Be3Al6GeSi2N12 (Pc), (010) surface by r2SCAN meta-GGA → γ_surf 1.84 J m-2
HfTe3 (P2_1/m), (001)-oriented surface, terminated by 2 Te, with Hf beneath by r2SCAN+rVV10 → γ_surf 0.20 J m-2